Simulation summary

## tetragonal SrCaSb [#139], at 6 GPa
BEEF-vdW results
calculated energy band gap: 0.00 eV

## monoclinic InGa<sub>4</sub>AlSb<sub>6</sub> (0 1 0) [#8], 19.6 Å film
DFT-PBEsol results
calculated energy band gap: 0.62 eV

## orthorhombic YAl<sub>2</sub>N<sub>3</sub> [#36]
DFT-HSE06 results
calculated energy band gap: 3.38 eV

## cubic RhInSn [#216]
DFT-HSE06 results
calculated energy band gap: 0.00 eV

## tetragonal Fe<sub>2</sub>Pt<sub>3</sub> [#139], on the lattice of Fe2Ni3
DFT-PBEsol results
calculated energy band gap: 0.00 eV

## LiBiGe2O6 [C2/c]
DFT-HSE06 results
calculated energy band gap: 4.10 eV

## tetragonal Mg<sub>2</sub>SnSiAs<sub>4</sub> [#82], -1% biaxial strain in the (100) plane
mTASK results
calculated energy band gap: 2.23 eV

## orthorhombic TlCdHfF<sub>7</sub> [#63]
DFT-HSE06 results
calculated energy band gap: 6.36 eV

## α-Li<sub>3</sub>N
MS2 results
calculated energy band gap: 1.28 eV
experiment: band gap 2.2 eV (300 K)

## orthorhombic SrMgAg [#69]
DFT-PBEsol results
calculated energy band gap: 0.00 eV

## Be6S5O [P31m], -0.8% biaxial strain in the (0001) plane
mBEEF results
calculated energy band gap: 4.07 eV

## hexagonal K<sub>2</sub>MgSn [#194]
DFT-HSE06 results
calculated energy band gap: 0.14 eV

## monoclinic RbCuPdSe<sub>5</sub> [#11]
DFT-HSE06 results
calculated energy band gap: 1.78 eV

## triclinic AgIrO<sub>3</sub> [#2]
DFT-HSE06 results
calculated energy band gap: 0.70 eV

## monoclinic Cs<sub>2</sub>SiSe<sub>4</sub> [#12]
r2SCAN+rVV10 results
calculated energy band gap: 2.24 eV

## trigonal GdFeTeO<sub>6</sub> [#163]
DFT-HSE06 results
calculated energy band gap: 3.85 eV